## C12H11BrN2O (P-1)
r²SCAN+rVV10 results
ΔE_hull: 306 meV/atom
cohesive energy per atom: 4.92 eV atom⁻¹
ρ: 1.70 g/cm3

## intermetallic Ta3Al2 (P4132)
r²SCAN results
CIELAB lightness L*: 80
redness (a*): 0.00
CIE b*: 2
chroma (C*ab): 2

## intermetallic HfFeRhGa (F-43m)
r²SCAN results
DOS at the Fermi level: 0.099 per eV per atom

## CeBr3 (cerium bromide) (P63/m)
HSE06 results
magnetic moment: 0.25 μB/atom